Simulation summary

Task: estimate the r²SCAN+rVV10 result for Na3La2PuS6 (space group C2/m).
Answer: J_s 0.20 T

Q: What does r²SCAN give for La2Co2Cl (space group P-6m2)?
A: The PDOS(E_F) of lanthanum 5d orbitals per eV per atom of La is 0.71, the PDOS(E_F) of lanthanum 4f orbitals per eV per atom of La is 0.066, the PDOS(E_F) of cobalt 3d orbitals per eV per atom of Co is 0.60 and the PDOS(E_F) of chlorine 3p orbitals per eV per atom of Cl is 0.023.

Q: What does r²SCAN give for Ca6Rh2N (space group P21/c)?
A: The elastic tensor component C11 is 63.3 GPa, the elastic tensor component C12 is 30.7 GPa, the elastic tensor component C13 is 26.4 GPa, the elastic tensor component C22 is 62.5 GPa, the elastic tensor component C23 is 36.2 GPa and the elastic tensor component C33 is 58.5 GPa.

Q: What does r²SCAN give for CaVCrB6 (space group Imm2) (biaxially strained by -1.6% in the (001) plane)?
A: The volume per atom is 9.2 Å^3/atom.

Task: estimate the PBEsol result for ZrTe (space group P-6m2) (+1.5% uniaxial strain along [1-100]) (remark: doubtful: the average over energy may be far from the value at the Fermi level itself, and can even change the other way).
Answer: DOS near E_F (about ±0.2 eV) 0.166 states/eV per atom

Q: What does HSE06 give for HgZn2CdSSe3 (space group Cm) (biaxially strained by -0.75% in the (001) plane)?
A: The volume per atom is 25.0 Å^3/atom.

Task: estimate the r²SCAN+rVV10 result for P-6m2 WN(0001) on P6/mmm NdGa2(0001).
Answer: work per unit area to separate the interface into two free surfaces 4.85 J m⁻², smallest cross-interface atomic separation 2.26 Å and contact potential difference 3.59 eV

Q: What does r²SCAN + spin-orbit coupling give for mobile electrons in CuAu-ordered copper indium telluride (space group P-4m2) (remark: The undoped crystal's own electrons and holes change the coefficient by 10 μV/K or more up to 10¹⁹ per cm³ at 600 K and up to 10¹⁹ at 900 K, and the second set's often at heavier doping and lower temperature too. Those values hang on the gap, and on giving electrons and holes the same relaxation time. r2SCAN usually makes a gap too narrow. HSE06 gives these bands a gap of 0.63 eV)?
A: The absolute Seebeck coefficient S(T = 300 K) at doping level N = 1e+18 cm⁻³ is -310 μV K⁻¹, the absolute Seebeck coefficient S(T = 300 K) at doping level N = 1e+19 cm⁻³ is -151 μV K⁻¹ and the absolute Seebeck coefficient S(T = 300 K) at doping level N = 1e+20 cm⁻³ is -48 μV K⁻¹.